{"compound": "monoclinic Na3Mg2IrO6", "space_group": "C2/m", "method": "DFT-r2SCAN", "CBM effective mass [m_0]": 2.80}
{"compound": "monoclinic LiSrB3S6", "space_group": "Cc", "method": "DFT-r2SCAN", "CBM effective mass [m_0]": 4.00}
{"compound": "kesterite Ag2ZnSiS4", "method": "HISS", "CBM effective mass [m_0]": 0.24}
{"compound": "tetragonal Rb2SBr4", "space_group": "I4/mmm", "system": "strained +4.5% in shear between [100] and [001]", "method": "DFT-r2SCAN", "remark": "doubtful", "CBM effective mass [m_0]": 0.72}
{"compound": "tetragonal Hf4Pd4TlInSb2", "space_group": "I-4", "method": "DFT-r2SCAN", "remark": "doubtful", "CBM effective mass [m_0]": 0.52}
{"compound": "triclinic C5H6N2O5", "space_group": "P-1", "system": "pressurized to 2 GPa", "method": "rVV10", "remark": "doubtful", "CBM effective mass [m_0]": 3.61}
{"compound": "monoclinic CaAl2SiO6", "space_group": "P21/c", "method": "DFT-r2SCAN", "CBM effective mass [m_0]": 0.46}
{"compound": "monoclinic Rb2Tb2PuS6", "space_group": "C2/m", "method": "r2SCAN+rVV10", "CBM effective mass [m_0]": 44.00}
{"compound": "orthorhombic Ba4BiTaO8", "space_group": "Cmmm", "method": "r2SCAN+D3(BJ)", "CBM effective mass [m_0]": 0.56}
{"compound": "SrSnSeO6", "space_group": "P312", "method": "DFT-r2SCAN", "CBM effective mass [m_0]": 0.49}
{"compound": "W4Te3Se5", "space_group": "Cm", "method": "DFT-PBEsol", "remark": "doubtful", "CBM effective mass [m_0]": 0.47}
{"compound": "triclinic Na2FeGeF6", "space_group": "P1", "method": "r2SCAN+U", "CBM effective mass [m_0]": 1.20}
{"compound": "trigonal ThSnCl6", "space_group": "P-31c", "method": "r2SCAN+rVV10", "CBM effective mass [m_0]": 4.50}
{"compound": "LiBeP", "space_group": "P4/nmm", "system": "+1.5% uniaxial strain along [001]", "method": "mBJ", "CBM effective mass [m_0]": 0.35}
{"compound": "triclinic Ba2Ra4As3I3", "space_group": "P-1", "method": "DFT-PBEsol", "remark": "doubtful", "CBM effective mass [m_0]": 0.44}
{"compound": "Ga2GeTe", "space_group": "I-42d", "method": "DFT-PBEsol", "remark": "doubtful: the gap is so narrow that the bands may be inverted", "CBM effective mass [m_0]": 0.02}